DFT results

Crystal, Space group, Functional, Result
VPd2Au, P4/mmm, vdW-DF3-opt1, unit-cell volume (Z = 1) 59.59 Å³; volume per atom 14.90 Å³
Al1 Y2 Zn2, #71, DFT-PBE, unit-cell volume 216.9 Å³; number of atoms in the cell 10
Al1 As1 Ga1 Sb1, #6, DFT-PBE, unit-cell volume (8 atoms) 214.2 Å³
Ge1 N2 O1 Si1, #8, DFT-PBEsol, unit-cell volume 258.6 Å³; number of atoms in the cell 20; volume per atom 12.93 Å³